Calculated properties

| crystal | space group | theory | Fe atomic magnetic moment μ(Fe) [μB] |
|---|---|---|---|
| Fe2Pd4Pt3 | C2/m | r²SCAN | 3.51 |